{"compound": "BaSr3Pt4Te4", "space_group": "C2/m", "method": "HISS", "unit cell volume [Å³]": 645.2, "number of atoms in the cell": 24}